Computed values

| Crystal | Space group | Method | Result |
|---|---|---|---|
| InGaSbAs | R3m | MACE-MPA-0 (machine-learned potential) | volume of the unit cell (hexagonal axes) 362.2 Å³; number of formula units Z 3; volume per atom 30.18 Å³ |
| Na6Ge2S7 | C2/c, #15 | DFT (r2SCAN) | cell volume 1382 Å³; number of atoms in the cell 60 |
| LiTb4Ni | Cmc21, #36 | DFT (r2SCAN) | unit cell volume 627.8 Å³; number of formula units Z 4; volume per atom 26.16 Å³ |
| YBr4O(ClO2) | Pc, #7 | r2SCAN+rVV10 | volume of the unit cell 415.3 Å³; number of atoms in the cell 18 |
| Ga2O3 | P63mc, #186 | DFT (r2SCAN) | unit cell volume (60 atoms) 611.4 Å³ |
| fluorite-type SnO2 | - | DFT (r2SCAN) | cell volume (Z = 4) 130.9 Å³; volume per atom 10.91 Å³ |
| Rb2AuSn | Cmcm, #63 | DFT (r2SCAN) | unit cell volume (16 atoms) 638.4 Å³; volume per atom 39.90 Å³ |
| D022 NbAl3 | I4/mmm, #139 | DFT (r2SCAN) | unit-cell volume (Z = 2) 126.1 Å³ |